Compound  Space group  Method  Remark  Net magnetic moment [μB/formula unit]
Co2PtCu  Pmmm  PBEsol+SOC  another spin order may be lower  3.72